First-principles data

1. zinc-blende GaAs, beryllium–gallium defect pair (Be_Ga–Ga_As): HSE06 (remark: another spin is within 0.1 eV) defect magnetic moment μ in the q = +1 state 0 μB
2. ordered Hf0.5Zr0.5O2 in Pc, gallium–scandium defect pair (Ga_Hf–Sc_Hf), compositionally ordered alloy: HSE06 (remark: Ga_Hf–Sc_Hf(-4) can rearrange into a lower defect; some electrons of Ga_Hf–Sc_Hf(-4) may be the host's own; the host may rearrange around Ga_Hf–Sc_Hf(-4)) defect magnetic moment μ in the q = -4 state 0 μB
3. beta-Si3N4 in P63/m, aluminum–germanium defect pair (Al_Si–Ge_Si): HSE06 (remark: Al_Si–Ge_Si(-3) has rearranged away from the named sites; some electrons of Al_Si–Ge_Si(-3) may be the host's own) defect magnetic moment μ in the q = -3 state 0 μB
4. bixbyite Y2O3, aluminum–aluminum defect pair (Al_Y–Al_Y): HSE06 defect magnetic moment μ in the q = +1 state 1 μB, defect magnetic moment μ in the q = 0 state 0 μB, defect magnetic moment μ in the q = -1 state 1 μB
5. alpha-SnO, sodium–vacancy defect pair (Na_Sn–V_O): HSE06 defect magnetic moment μ in the q = +1 state 0 μB
6. baddeleyite-type HfO2, lanthanum–sulfur defect pair (La_Hf–S_O): HSE06 (remark: a level of La_Hf–S_O may be missing) defect magnetic moment μ in the q = +1 state 0 μB, defect magnetic moment μ in the q = -1 state 0 μB
7. MgO in Fm-3m, magnesium monovacancy (V_Mg): HSE06 defect magnetic moment μ in the q = +1 state 3 μB, defect magnetic moment μ in the q = 0 state 2 μB, defect magnetic moment μ in the q = -1 state 1 μB, defect magnetic moment μ in the q = -2 state 0 μB
8. alpha-quartz SiO2 in P3221, Mg on Si's site next to interstitial H: HSE06 (remark: Mg_Si–H_i(-3) is lower with its parts further apart; the host may rearrange around Mg_Si–H_i(-3); Mg_Si–H_i(-3) may not be converged) defect magnetic moment μ in the q = -3 state 0 μB
9. C in Fd-3m, nitrogen–silicon defect pair (N_C–Si_C): HSE06 defect magnetic moment μ in the q = +1 state 0 μB, defect magnetic moment μ in the q = 0 state 1 μB, defect magnetic moment μ in the q = -1 state 0 μB
10. InGaZnO4 in P2/m, magnesium–vacancy defect pair (Mg_Zn–V_Ga), compositionally ordered alloy: HSE06 (remark: the host may rearrange around Mg_Zn–v_Ga(0)) defect magnetic moment μ in the q = 0 state 1 μB
11. 4H-SiC in P63mc, O on C's site next to P on Si's site: HSE06 defect magnetic moment μ in the q = +3 state 0 μB, defect magnetic moment μ in the q = +2 state 1 μB, defect magnetic moment μ in the q = +1 state 0 μB
12. Cu2O in Pn-3m, Mg on Cu's site next to interstitial H: HSE06 (remark: the host may rearrange around Mg_Cu–H_i(0)) defect magnetic moment μ in the q = 0 state 0 μB